DFT results

Formula; Symmetry; System; Method; Remark; Result; experiment
Rh4Zn3Si; R-3m; -; DFT-r2SCAN; -; formation energy per atom -0.66 eV atom⁻¹; -
Cs2CuF4; I4/mmm, No. 139; -; DFT-HSE06; -; computed E_g (direct) 5.97 eV; -
BaMgSiO4; P6_3, No. 173; -; r2SCAN shifted to the HSE06 gap; -; "direct absorption edge (α = 1 μm⁻¹) 6.71 eV; computed absorption onset energy minus bandgap 0.81 eV; direct absorption edge (α = 10 μm⁻¹) 7.22 eV; 589 nm absorption coefficient due to k-conserving transitions 0.00 per μm; limiting efficiency of a 0.5-micrometre-thick solar cell based on the direct absorption spectrum 0.0 %"; -
TlBr; Cmcm; -; r2SCAN+rVV10; -; "high-frequency edge of the phonon DOS 121 cm⁻¹; maximum longitudinal phonon frequency at the Gamma point 121 cm⁻¹; DOS-weighted average phonon frequency ω_av 59 cm⁻¹; Debye temperature from the first moment of the phonon density of states 114 K; maximum phonon gap 0 cm⁻¹; zero-point energy 11.0 meV atom⁻¹"; "TlBr (Pm-3m): zone-centre LO phonon = 101 cm⁻¹ (infrared reflectivity oscillator fit); TlBr (cubic, Pm-3m): Debye temperature = 116 K (single crystal)"
Rb2PdPu3O12; C2/m; -; DFT-r2SCAN; -; "Pu–O nearest-neighbor distance 1.91 Å; Pd–O nearest-neighbor distance 1.97 Å; Rb–O nearest-neighbor distance 3.18 Å"; -
Ba2ZnMoO6; Fm-3m, No. 225; molybdenum monovacancy (VMo); r2SCAN with HSE06 band edges; -; "number of unpaired electrons in the -2 charge state 0.00; number of unpaired electrons in the -6 charge state 0.00"; -
RbHg2GaTe4; I222; -; PET-OMAD-S+D3(BJ) (machine-learned potential); doubtful: it relaxed to a cell whose proportions differ from the given one's by over 8%; formation energy per atom -0.32 eV atom⁻¹; -
CaCr4O8; R-3m, No. 166; -; r2SCAN+U; -; "intraband plasma frequency 1.28 eV; root mean square (RMS) electron velocity on the Fermi surface 1.57 ×10⁵ m/s; resistivity–mean free path product (ρλ) 54.5 ×10⁻¹⁶ Ω m²; lowest free-carrier plasma energy 0.18 eV; highest plasma frequency ω_p in any direction 1.56 eV; electrical resistivity times electron mean free path (ρ·λ) for transport along the best axis 37.0 ×10⁻¹⁶ Ω m²"; -
CsBaHgF6; Imma; -; DFT-r2SCAN; -; "density-of-states mass of conduction electrons 14 mₑ; CB effective density of states at 300 K 1.4e+21 cm^-3; energy of the next same-spin conduction band above the lowest conduction band 3.58 eV; hole effective mass 16 mₑ; hole DOS mass m_dh 16 mₑ; valence band effective density of states N_v at 300 K 1.6e+21 cm^-3"; -
Li3PrSb2; P-3m1, No. 164; -; DFT-r2SCAN; -; D(E_F) 0.016 per eV per atom; -
Er3CuSiS7; P63; -; DFT-r2SCAN; -; incompressibility 74 GPa; -
cristobalite-type GeO2; P4_12_12, No. 92; -; PBEsol+SOC; -; "computed widest band gap in the vicinity of the Fermi level 3.537 eV; computed E_LUMO − E_HOMO 3.537 eV"; GeO2 (rutile, P42/mnm): band gap = 4.68 eV
changchengite (BiIrS); -; at 300 K; DFT-r2SCAN; -; "median mean free path of heat carriers 150 nm; median heat-carrier speed 2.1 km s⁻¹; κ-weighted median phonon relaxation time 62 ps"; -
ordered Hf0.75Ti0.25S2; R-3m, No. 166; -; r2SCAN+rVV10; -; "m_h (∥ ab) 1.0 mₑ; c-axis hole effective mass 0.46 mₑ"; -
double perovskite BaLaMn2O6; -; -; r2SCAN+U; -; "volume-normalized absorption cross section of a small nanosphere in water (400–700 nm) 14 μm²/μm³; volume-normalized absorption cross section of a small nanosphere in water (700–1350 nm) 23 μm²/μm³"; -
LiScP2O7; P2_1, No. 4; holes; r2SCAN with spin–orbit coupling; The holes are so heavy that they may hop rather than move in bands, which the calculation assumes; "Seebeck coefficient at 600 K and a carrier concentration of 1e+18 cm⁻³ 814 μV/K; Seebeck coefficient at 600 K and a carrier concentration of 1e+19 cm⁻³ 615 μV/K; Seebeck coefficient at 600 K and a carrier concentration of 1e+20 cm⁻³ 417 μV/K; Seebeck coefficient at 600 K and a carrier concentration of 1e+21 cm⁻³ 214 μV/K"; -